Calculated properties

rhombohedral CoAl$_3$O$_6$ [R3, No. 146] / r2SCAN+U / net magnetic moment: 0.00 μB/formula unit
tetragonal MgAs$_2$O$_6$ [P4$_2$/mnm, No. 136] / DFT (r2SCAN) / net magnetic moment: 0.00 μB/formula unit
cubic NbMo$_3$C$_3$ [Pm$\bar{3}$m, No. 221] / DFT (r2SCAN) / net magnetic moment: 0.00 μB/formula unit
Rb2Ni2C6O15 [R-3c] / r2SCAN+U (remark: the magnetic order is undecided) / net magnetic moment: 0.00 μB/formula unit